Simulation summary

Within MACE-MPA-0 (machine-learned potential), V5MnNi4 (P4/mmm, no. 123) is found to have a C44 of 84.72 GPa, a νH of 0.372, a longitudinal acoustic velocity (polycrystalline average) of 5.467 km s⁻¹, a polycrystalline shear wave velocity of 2.465 km s⁻¹ and a Debye temperature from elastic constants of 360.4 K.
NaBVO4 (I-4, no. 82) was studied in HISS, where its C44 equals 31.68 GPa, its largest local spin magnetic moment μ_spin equals 0.806 Bohr magnetons, its νH equals 0.297, its longitudinal acoustic velocity (polycrystalline average) equals 6.653 km s⁻¹, its polycrystalline shear wave velocity equals 3.575 km s⁻¹ and its Debye temperature from elastic constants equals 518.3 K.
BaScHg2Al2 (P-3m1, no. 164) was studied in SevenNet-l3i5 (machine-learned potential), where its C44 equals 13.42 GPa, its νH equals 0.343, its longitudinal acoustic velocity (polycrystalline average) equals 3.294 km s⁻¹, its polycrystalline shear wave velocity equals 1.609 km s⁻¹ and its Debye temperature from elastic constants equals 181.8 K.
Ru8Cu (I4/mmm) was studied in PET-OMat-S (machine-learned potential), where its C44 equals 200.4 GPa, its νH equals 0.264, its longitudinal acoustic velocity (polycrystalline average) equals 6.256 km s⁻¹, its polycrystalline shear wave velocity equals 3.545 km s⁻¹ and its Debye temperature from elastic constants equals 490.7 K.